{"compound": "ScAl2N3", "space_group": "P3m1, #156", "method": "LDA", "volume of the unit cell [Å³]": 68.28, "number of formula units Z": 1}
{"compound": "ThAlCN", "space_group": "Cmcm, #63", "method": "r2SCAN+rVV10", "conventional cell volume (Z = 4) [Å³]": 220.0}
{"compound": "BaTiF6", "space_group": "Fm-3m", "method": "vdW-DF-cx", "cell volume [Å³]": 707.4, "number of atoms in the cell": 32, "volume per atom [Å³]": 22.11}
{"compound": "GaNbWO6", "space_group": "P4/nmm, #129", "method": "r2SCAN", "unit-cell volume (Z = 2) [Å³]": 246.6}
{"compound": "AlGaP2", "space_group": "P-4m2, #115", "method": "PET-MAD-S 1.6 (machine-learned potential)", "unit cell volume (4 atoms) [Å³]": 81.56}
{"compound": "MoGeSi", "space_group": "P4mm", "method": "MACE-MPA-0 (machine-learned potential)", "volume of the conventional unit cell (Z = 4) [Å³]": 174.0}
{"compound": "mu-Mo6Co7", "method": "SevenNet-0 (machine-learned potential)", "cell volume (hexagonal axes, Z = 3) [Å³]": 498.1}
{"compound": "NaHg2AsBr2", "space_group": "I-42d, #122", "method": "r2SCAN+rVV10", "cell volume (Z = 4) [Å³]": 742.8}